HSE gives an oxygen interstitial next to a lattice vacancy in diamond cubic Si a binding energy (positive if they attract) (Fermi level at the valence band's top) of 1.75 eV, a binding energy (positive if they attract) (Fermi level at mid-gap) of 1.91 eV and a binding energy (positive if they attract) (between neutral defects) of 1.91 eV.

PBE0 gives a vacant oxygen site next to carbon incorporated on the silicon sublattice in α-quartz SiO2 (P3_221) (remark: some electrons of C_Si–v_O(-3) may be the host's own; C_Si–v_O(-3) may not be converged; some electrons of C_Si(-2) may be the host's own; the host may rearrange around C_Si(-2)) a binding energy (positive if they attract) (C_Si(-2) + v_O(-1) → C_Si–v_O(-3)) of 1.64 eV.

r²SCAN predicts that zirconium incorporated on the aluminum sublattice next to germanium incorporated on the aluminum sublattice in wurtzite AlN (P6_3mc) (remark: the host may rearrange around Ge_Al–Zr_Al(-2)) has a binding energy (positive if they attract) (Ge_Al(-1) + Zr_Al(-1) → Ge_Al–Zr_Al(-2)) of 1.30 eV.

PBE0 predicts that zirconium incorporated on the aluminum sublattice next to carbon incorporated on the oxygen sublattice in corundum (Al2O3) (remark: C_O–Zr_Al(+7) has rearranged away from the named sites; C_O–Zr_Al(+7) may not be converged; the host may rearrange around C_O–Zr_Al(+7); C_O(+6) may not be converged) has a binding energy (positive if they attract) (C_O(+6) + Zr_Al(+1) → C_O–Zr_Al(+7)) of -2.66 eV.

HSE gives an oxygen–hafnium divacancy in baddeleyite-type HfO2 (remark: v_Hf–v_O(-4) may not be converged; v_Hf(-4) may not be converged) a binding energy (positive if they attract) (Fermi level at the conduction band's bottom) of -0.10 eV.

PBE0 gives silicon incorporated on the zirconium sublattice next to gallium incorporated on the zirconium sublattice in monoclinic ZrO2 (remark: the host may rearrange around Ga_Zr–Si_Zr(+1); a level of Ga_Zr–Si_Zr may be missing) a binding energy (positive if they attract) (Ga_Zr(0) + Si_Zr(+1) → Ga_Zr–Si_Zr(+1)) of 0.81 eV.

r²SCAN gives lithium incorporated on the gallium sublattice next to lithium incorporated on the gallium sublattice in wurtzite GaN (P6_3mc) a binding energy (positive if they attract) (Li_Ga(-2) + Li_Ga(-1) → Li_Ga–Li_Ga(-3)) of -0.38 eV.

HSE gives a zinc divacancy in InGaZnO4 (P2/m) (an ordered alloy) (remark: v_Zn–v_Zn(-4) may not be converged; v_Zn–v_Zn can rearrange into a lower defect) a binding energy (positive if they attract) (v_Zn(-2) + v_Zn(-2) → v_Zn–v_Zn(-4)) of -1.26 eV.

HSE gives a vacant oxygen site next to magnesium incorporated on the titanium sublattice in rutile TiO2 (P4_2/mnm) (remark: sensitive to the host's soft mode) a binding energy (positive if they attract) (Fermi level at mid-gap) of 0.29 eV, a binding energy (positive if they attract) (Fermi level at the host's own trapped electron's level) of 0.05 eV and a binding energy (positive if they attract) (between neutral defects) of 5.68 eV.